{"compound": "PbGeF6", "space_group": "R-3m", "method": "DFT-r2SCAN", "ΔE for F2 release [eV per molecule]": 6.90, "relative mass loss Δm/m_0 for the first F2 release step [%]": 19.3}